DFT results

TiCu2Al (F-43m) by WC => volume of the conventional unit cell (16 atoms) 213.8 Å³
orthorhombic Sr₇SnN₆ (Pbcn, no. 60) by r2SCAN meta-GGA => volume of the conventional unit cell (Z = 4) 1101 Å³, volume per atom 19.66 Å³
monoclinic NiPdTe₃ (Pm, no. 6) by r2SCAN meta-GGA => volume of the conventional unit cell 118.2 Å³, number of atoms in the cell 5, volume per atom 23.65 Å³
TiPd2Ag4 (C2/m) by EAM (force field) (remark: doubtful: it relaxed to a cell whose proportions differ from the given one's by over 8%) => volume of the conventional unit cell 230.7 Å³, number of atoms in the cell 14
rocksalt GeSe (Fm3̄m, no. 225) by PBE+SOC => volume of the conventional unit cell 181.8 Å³, number of formula units Z 4, volume per atom 22.72 Å³
orthorhombic VOF (Cmmm, no. 65) by r2SCAN+U => volume of the conventional unit cell 63.72 Å³, number of formula units Z 2
tetragonal LaFeC (P4/nmm, no. 129) by BEEF-vdW => volume of the conventional unit cell 103.4 Å³, number of atoms in the cell 6
monoclinic Cd₂In₂Se₅ (C2, no. 5) by r2SCAN+rVV10 => volume of the conventional unit cell 512.5 Å³, number of atoms in the cell 18
tetragonal V₂WIn (P4/mmm, no. 123) by PET-OMat-S (machine-learned potential) => volume of the conventional unit cell (Z = 1) 64.41 Å³
orthorhombic Sc₅Pt₂ (Ibam, no. 72) by r2SCAN meta-GGA => volume of the conventional unit cell (Z = 4) 574.0 Å³
hexagonal WReSe₄ (P6̄m2, no. 187) by PBE+D3(BJ) => volume of the conventional unit cell (Z = 1) 116.9 Å³, volume per atom 19.48 Å³
triclinic K₈Sr₉Sn₇HCl₃₈F (P1, no. 1) by r2SCAN+rVV10 => volume of the conventional unit cell 1686 Å³, number of atoms in the cell 64